Li15(NH)7(NH2) (Pc); r2SCAN shifted to the HSE06 gap; refractive index at 589 nm (at 19° from c): 1.81; refractive index at 589 nm (along b): 1.83; refractive index at 589 nm (at 17° from a): 1.84
Li4Ba3Sn8 (C2/m); r2SCAN + spin-orbit coupling (remark: The undoped crystal's own electrons and holes change the coefficient by 10 μV/K or more up to 10²⁰ per cm³ at 300 K, up to 10²¹ at 600 K and up to 10²¹ at 900 K, and the second set's often at heavier doping and lower temperature too. Those values, of which some even have their sign reversed, hang on the overlap, and on giving electrons and holes the same relaxation time. r2SCAN can close a real gap. HSE06 gives these bands no gap); undoped conductivity over relaxation time (best conducting, 300 K): 90 ×10¹⁸ per Ω m s; undoped conductivity over relaxation time (best conducting, 600 K): 94 ×10¹⁸ per Ω m s; undoped conductivity over relaxation time (best conducting, 900 K): 100 ×10¹⁸ per Ω m s; undoped conductivity over relaxation time (second, 300 K): 38 ×10¹⁸ per Ω m s; undoped conductivity over relaxation time (second, 600 K): 37 ×10¹⁸ per Ω m s; undoped conductivity over relaxation time (second, 900 K): 39 ×10¹⁸ per Ω m s
Hf2Zr5C3N4 (R3m), at 12 GPa; BEEF-vdW; density of states within about 0.4 eV of the Fermi level: 0.239 states/eV per atom
CsPdBr3 (C2/m), (010) facet, 16.1 Å film; rev-vdW-DF2; surface electron affinity: 4.9 eV
VO2 (Pnma); r2SCAN+U; mean Bader charge (V): 2.21 e; mean Bader charge (O): -1.10 e
Er5Bi2 (Cmcm); r2SCAN+rVV10; volume: 28 Å³ per atom
Mg4P6N12Te (I-43m); DFT-r2SCAN; formation energy: -1.0 eV per atom
SrCd4O5 (C2/m), on the lattice of SrCa4O5; DFT-HSE06; calculated band gap: 1.6 eV
CdGaSbSe (R3m), at 300 K; r2SCAN+rVV10; lattice thermal conductivity: 8.7 W/(m K); isotopically pure lattice thermal conductivity: 8.9 W/(m K); lattice thermal conductivity in 100 nm grains: 4.3 W/(m K); lattice thermal diffusivity: 6.2 mm²/s; isochoric heat capacity: 1.40 MJ/(m³ K); heat capacity weighted anharmonic linewidth percent of frequency: 1.4
Ba2Zn2O2TeSe (P3m1), hole carriers; HSE06 + spin-orbit coupling; Seebeck coefficient at 300 K (doping 1e+18 per cm³): 421 μV/K; Seebeck coefficient at 300 K (doping 1e+19 per cm³): 223 μV/K; Seebeck coefficient at 300 K (doping 1e+20 per cm³): 51 μV/K
SrGaAlS4 (P4/nbm), N dopant on a S site; r2SCAN with HSE06 band edges (remark: further charges may be stable); emission width at 300 K (electron capture at charge 0): 0.58 eV
a-Ge5Si15Se80; r2SCAN with HSE06's shift (remark: a learned potential made the glass; this method failed a lab check: Tauc gap, between like materials); calculated Tauc gap: 1.836 eV
Ca2Al (C2/m); DFT-r2SCAN; field gradient Vzz (Al): -0.79 ×10²¹ V/m²; field gradient's asymmetry (Al): 0.97; quadrupole coupling size (Al): 2.79 MHz; highest NQR line (Al): 0.740 MHz
SbSe2 (C2/m), (111) surface, ending in Se over Se and Sb, from the bulk band edges; DFT-HSE06; surface ionization energy: 5.6 eV
FeInAlF6 (C2); r2SCAN+U; Curie Weiss temperature: -0.16 K
TlCu2O2(SeO4)2 (C2/m); DFT-r2SCAN; spin polarisation of current: -100 %
ordered Cs1.5Rb0.5PbSn (Ibca); DFT-HSE06; calculated least direct gap: 0.93 eV
Sc3Si5 (Fdd2); DFT-r2SCAN; interband ε2 (3 eV): 17; interband ε2 (5 eV): 12
Y8NiSe3S4 (R-3m); DFT-HSE06; calculated band gap: 0.0 eV
CaY5As6 (C2/m); r2SCAN+rVV10; states at the Fermi level per eV per atom of its element (Ca 3d): 0.10; states at the Fermi level per eV per atom of its element (Y 4d): 0.11; states at the Fermi level per eV per atom of its element (As 4s): 0.002; states at the Fermi level per eV per atom of its element (As 4p): 0.33
Ir0.5Bi1.5Te3 (R-3m), configurationally random alloy; r2SCAN+rVV10; volume: 32 Å³ per atom
VRhGe (P4/nmm); DFT-r2SCAN (remark: The state that began with all its spins parallel has lost its moments, and lies 72 meV per spin above this order in r2SCAN, which is far less than parallel spins do in the model. So its spins don't follow the model, and none of these values can be relied on); mean spins with what they induce (V): 1.17 μB
RhAsS4 (C2/m), hole carriers; HSE06 + spin-orbit coupling; Seebeck coefficient at 900 K (doping 1e+18 per cm³): 752 μV/K; Seebeck coefficient at 900 K (doping 1e+19 per cm³): 558 μV/K; Seebeck coefficient at 900 K (doping 1e+20 per cm³): 361 μV/K; Seebeck coefficient at 900 K (doping 1e+21 per cm³): 178 μV/K
ordered Sn0.25Ge0.75Te (Pmn2_1); r2SCAN + spin-orbit coupling (remark: The undoped crystal's own electrons and holes change the coefficient by 10 μV/K or more up to 10¹⁸ per cm³ at 600 K and up to 10¹⁹ at 900 K, and the second set's often at heavier doping and lower temperature too. Those values hang on the gap, and on giving electrons and holes the same relaxation time. r2SCAN usually makes a gap too narrow. HSE06 gives these bands a gap of 0.64 eV); undoped conductivity over relaxation time (300 K): 0.00021 ×10¹⁸ per Ω m s; undoped conductivity over relaxation time (600 K): 0.095 ×10¹⁸ per Ω m s; undoped conductivity over relaxation time (900 K): 1.0 ×10¹⁸ per Ω m s